{"compound": "tetragonal AgAuGa2Te4", "space_group": "I-4, no. 82", "method": "HSE06 with spin–orbit coupling", "ratio of electrical conductivity to relaxation time at 300 K without doping [×10¹⁸ per Ω m s]": 8.4e-06, "ratio of electrical conductivity to relaxation time at 600 K without doping [×10¹⁸ per Ω m s]": 0.0074, "ratio of electrical conductivity to relaxation time at 900 K without doping [×10¹⁸ per Ω m s]": 0.091}
{"compound": "chalcopyrite AgInSe2", "space_group": "I-42d, no. 122", "method": "HSE06 with spin–orbit coupling", "ratio of electrical conductivity to relaxation time at 600 K without doping [×10¹⁸ per Ω m s]": 0.00050, "ratio of electrical conductivity to relaxation time at 900 K without doping [×10¹⁸ per Ω m s]": 0.018}
{"compound": "rhombohedral BiSb3Te6", "space_group": "R3m, no. 160", "method": "HSE06 with spin–orbit coupling", "intrinsic electrical conductivity in the a direction divided by the relaxation time at 300 K [×10¹⁸ per Ω m s]": 0.25, "intrinsic electrical conductivity in the a direction divided by the relaxation time at 600 K [×10¹⁸ per Ω m s]": 2.0, "intrinsic electrical conductivity in the a direction divided by the relaxation time at 900 K [×10¹⁸ per Ω m s]": 4.9}
{"compound": "Y2Ti2O5Se2", "space_group": "I4/mmm", "method": "HSE06 with spin–orbit coupling", "ratio of electrical conductivity to relaxation time at 600 K without doping [×10¹⁸ per Ω m s]": 0.00013, "ratio of electrical conductivity to relaxation time at 900 K without doping [×10¹⁸ per Ω m s]": 0.0080}
{"compound": "rhombohedral In7Te10", "space_group": "R32, no. 155", "method": "r2SCAN with spin–orbit coupling", "remark": "The undoped crystal's own electrons and holes change the coefficient by 10 μV/K or more up to 10¹⁸ per cm³ at 900 K, and the second set's often at heavier doping and lower temperature too. Those values hang on the gap, and on giving electrons and holes the same relaxation time. r2SCAN usually makes a gap too narrow. In the DFT code and without spin-orbit coupling, HSE06 gives these bands a gap of 1.72 eV", "ratio of electrical conductivity to relaxation time at 600 K without doping [×10¹⁸ per Ω m s]": 3.5e-05, "ratio of electrical conductivity to relaxation time at 900 K without doping [×10¹⁸ per Ω m s]": 0.0029}
{"compound": "Sr2Mg2As3", "space_group": "C2/m", "method": "HSE06 with spin–orbit coupling", "ratio of electrical conductivity to relaxation time at 600 K without doping [×10¹⁸ per Ω m s]": 0.00049, "ratio of electrical conductivity to relaxation time at 900 K without doping [×10¹⁸ per Ω m s]": 0.019}
{"compound": "monoclinic HgZnS2", "space_group": "Cm, no. 8", "method": "HSE06 with spin–orbit coupling", "undoped electrical conductivity over relaxation time along the best-conducting direction at 900 K [×10¹⁸ per Ω m s]": 0.00044, "σ2/τ (undoped, 900 K) [×10¹⁸ per Ω m s]": 0.00041, "electrical conductivity divided by relaxation time (undoped, third-best conducting axis, 900 K) [×10¹⁸ per Ω m s]": 0.00037}
{"compound": "PdGeS", "space_group": "Pca21", "method": "r2SCAN with spin–orbit coupling", "remark": "The undoped crystal's own electrons and holes change the coefficient by 10 μV/K or more up to 10¹⁸ per cm³ at 300 K, up to 10¹⁹ at 600 K and up to 10²⁰ at 900 K, and the second set's often at heavier doping and lower temperature too. Those values, of which some even have their sign reversed, hang on the gap, and on giving electrons and holes the same relaxation time. r2SCAN usually makes a gap too narrow. HSE06 gives these bands a gap of 0.46 eV", "σc/τ (undoped, 300 K) [×10¹⁸ per Ω m s]": 0.019, "σc/τ (undoped, 600 K) [×10¹⁸ per Ω m s]": 0.69, "σc/τ (undoped, 900 K) [×10¹⁸ per Ω m s]": 2.9}
{"compound": "orthorhombic BaSr3Ge2", "space_group": "Pmc21, no. 26", "method": "HSE06 with spin–orbit coupling", "intrinsic electrical conductivity in the a direction divided by the relaxation time at 300 K [×10¹⁸ per Ω m s]": 8.5e-05, "intrinsic electrical conductivity in the a direction divided by the relaxation time at 600 K [×10¹⁸ per Ω m s]": 0.040, "intrinsic electrical conductivity in the a direction divided by the relaxation time at 900 K [×10¹⁸ per Ω m s]": 0.41, "intrinsic b-axis conductivity normalised by the relaxation time τ at 300 K [×10¹⁸ per Ω m s]": 1.3e-05, "intrinsic b-axis conductivity normalised by the relaxation time τ at 600 K [×10¹⁸ per Ω m s]": 0.0074, "intrinsic b-axis conductivity normalised by the relaxation time τ at 900 K [×10¹⁸ per Ω m s]": 0.091}
{"compound": "ZnAlSbTe", "space_group": "R3m", "method": "r2SCAN with spin–orbit coupling", "intrinsic electrical conductivity in the a direction divided by the relaxation time at 900 K [×10¹⁸ per Ω m s]": 0.00063, "σc/τ (undoped, 900 K) [×10¹⁸ per Ω m s]": 0.00046}
{"compound": "monoclinic Bi2Sn4Se7", "space_group": "C2/m, no. 12", "method": "r2SCAN with spin–orbit coupling", "remark": "The undoped crystal's own electrons and holes change the coefficient by 10 μV/K or more up to 10²⁰ per cm³ at 300 K, up to 10²⁰ at 600 K and up to 10²¹ at 900 K, and the second set's often at heavier doping and lower temperature too. Those values, of which some even have their sign reversed, hang on the overlap, and on giving electrons and holes the same relaxation time. r2SCAN can close a real gap. HSE06 gives these bands no gap", "undoped electrical conductivity over relaxation time along the best-conducting direction at 300 K [×10¹⁸ per Ω m s]": 20, "undoped electrical conductivity over relaxation time along the best-conducting direction at 600 K [×10¹⁸ per Ω m s]": 37, "undoped electrical conductivity over relaxation time along the best-conducting direction at 900 K [×10¹⁸ per Ω m s]": 51, "σ2/τ (undoped, 300 K) [×10¹⁸ per Ω m s]": 7.9, "σ2/τ (undoped, 600 K) [×10¹⁸ per Ω m s]": 14, "σ2/τ (undoped, 900 K) [×10¹⁸ per Ω m s]": 19}
{"compound": "Cu2ZnSiSe4", "space_group": "I-4", "method": "r2SCAN with spin–orbit coupling", "remark": "The undoped crystal's own electrons and holes change the coefficient by 10 μV/K or more up to 10¹⁸ per cm³ at 900 K, and the second set's often at heavier doping and lower temperature too. Those values hang on the gap, and on giving electrons and holes the same relaxation time. r2SCAN usually makes a gap too narrow. HSE06 gives these bands a gap of 1.87 eV", "ratio of electrical conductivity to relaxation time at 600 K without doping [×10¹⁸ per Ω m s]": 0.00012, "ratio of electrical conductivity to relaxation time at 900 K without doping [×10¹⁸ per Ω m s]": 0.0086}
{"compound": "monoclinic Sn2Te5", "space_group": "C2/m, no. 12", "method": "r2SCAN with spin–orbit coupling", "remark": "The undoped crystal's own electrons and holes change the coefficient by 10 μV/K or more up to 10¹⁸ per cm³ at 300 K, up to 10¹⁹ at 600 K and up to 10¹⁹ at 900 K, and the second set's often at heavier doping and lower temperature too. Those values hang on the gap, and on giving electrons and holes the same relaxation time. r2SCAN usually makes a gap too narrow. HSE06 gives these bands a gap of 0.32 eV", "ratio of electrical conductivity to relaxation time at 300 K without doping [×10¹⁸ per Ω m s]": 0.084, "ratio of electrical conductivity to relaxation time at 600 K without doping [×10¹⁸ per Ω m s]": 0.74, "ratio of electrical conductivity to relaxation time at 900 K without doping [×10¹⁸ per Ω m s]": 2.2}
{"compound": "cubic Ga3AlSb4", "space_group": "P-43m, no. 215", "method": "HSE06 with spin–orbit coupling", "ratio of electrical conductivity to relaxation time at 600 K without doping [×10¹⁸ per Ω m s]": 0.0016, "ratio of electrical conductivity to relaxation time at 900 K without doping [×10¹⁸ per Ω m s]": 0.046}
{"compound": "ZnMoN2", "space_group": "P63mc", "method": "r2SCAN with spin–orbit coupling", "remark": "The undoped crystal's own electrons and holes change the coefficient by 10 μV/K or more up to 10¹⁹ per cm³ at 300 K, up to 10²⁰ at 600 K and up to 10²⁰ at 900 K, and the second set's often at heavier doping and lower temperature too. Those values, of which some even have their sign reversed, hang on the gap, and on giving electrons and holes the same relaxation time. r2SCAN usually makes a gap too narrow. HSE06 gives these bands a gap of 0.53 eV", "intrinsic electrical conductivity in the a direction divided by the relaxation time at 300 K [×10¹⁸ per Ω m s]": 0.51, "intrinsic electrical conductivity in the a direction divided by the relaxation time at 600 K [×10¹⁸ per Ω m s]": 2.5, "intrinsic electrical conductivity in the a direction divided by the relaxation time at 900 K [×10¹⁸ per Ω m s]": 5.4, "σc/τ (undoped, 300 K) [×10¹⁸ per Ω m s]": 0.86, "σc/τ (undoped, 600 K) [×10¹⁸ per Ω m s]": 4.1, "σc/τ (undoped, 900 K) [×10¹⁸ per Ω m s]": 9.1}
{"compound": "stannite Ag2CdSnS4", "method": "HSE06 with spin–orbit coupling", "intrinsic electrical conductivity in the a direction divided by the relaxation time at 900 K [×10¹⁸ per Ω m s]": 0.0019, "σc/τ (undoped, 900 K) [×10¹⁸ per Ω m s]": 0.0018}